Calculations on LiCu2P (P63/mmc) with rev-vdW-DF2 yield a formation energy of -0.22 eV per atom.
Calculations on Ca2Au3Ga (Cm) with PET-OMat-S (machine-learned potential) (remark: without LO-TO splitting) yield a highest zone-center phonon of 197 cm⁻¹.
Calculations on SrPtZn2Ga (Imm2) with r2SCAN yield a computed band gap with spin-orbit coupling of 0.00 eV.
Calculations on InSbSe3 (Cm) with rVV10 yield a highest zone-centre vibration of the computed cell of 191.1 cm⁻¹.